Calculated properties

When Fr2CeI4Br2 (C2/m) is calculated with HSE06, the calculated minimum vertical gap between the valence and conduction bands is 1.91 eV. When OsTl₂Br₆ (#87) is calculated with r2SCAN, the calculated minimum vertical gap between the valence and conduction bands is 0.49 eV.